Simulation summary

Crystal, Space group, Case, Theory, Work function [eV]
NbCu2, -, "(110)-oriented slab, ~10 Å slab cut parallel to {100} of the cubic parent structure, with Ag occupying the outermost Cu sites", vdW-DF-cx, 4.73
skutterudite BaPt4Ge12, -, "(110) facet, terminated by half a plane of Ge, with 2 Ge beneath", r2SCAN meta-GGA, 4.55
InSn4, #191, (10-10) facet, DFT (PBEsol), 4.10
Hf3Fe2Si3, #63, "(021) facet, HfFe-terminated, with Si beneath", r2SCAN meta-GGA, 3.90
CoIr4, #87, "(101) facet, terminated by half a plane of Co, with Ir beneath", r2SCAN meta-GGA, 4.93
Pt8Cu4Pb, #139, (110) facet, r2SCAN meta-GGA, 4.48
PdBi, P63/mmc, (10-11) surface, r²SCAN+rVV10, 4.46
Y2Co3Si5, C2/c, (001) surface, r2SCAN meta-GGA, 4.06
Bi8Se3, #166, "(0001) facet, Se-terminated, with Bi beneath", r²SCAN+rVV10, 5.07
ZrCuGa, #216, "(110) facet, 10.5 Å slab", r2SCAN meta-GGA, 3.99
Ti2PS2, #166, "2D sheet, 1 ML", r2SCAN meta-GGA, 5.69
Y3Ru2Zn, #123, "(110) facet, 4.8 Å slab", BEEF-vdW, 3.31